First-principles data

triclinic cadmium diphosphate (space group P-1, triclinic) was studied in r2SCAN shifted to the HSE06 gap, where its long-wavelength refractive index equals 1.72, its ion-clamped dielectric constant equals 2.95, its real part of the complex refractive index at 589 nm equals 1.73, its static electronic birefringence equals 0.022, its birefringence Δn at 589 nm equals 0.023 and its Abbe no. equals 63.
Within r2SCAN shifted to the HSE06 gap, ordered inverse spinel magnesium gallium oxide (space group P4$_1$22, tetragonal) is found to have a long-wavelength refractive index of 1.82, an ion-clamped dielectric constant of 3.31, a real part of the complex refractive index at 589 nm of 1.84, a static electronic birefringence of 0.001, a birefringence Δn at 589 nm of 0.001 and an Abbe no. of 47. In experiments on MgGa2O4 (spinel, Fd-3m), the refractive index is 1.88 (single crystal, at 600 nm, ellipsometry).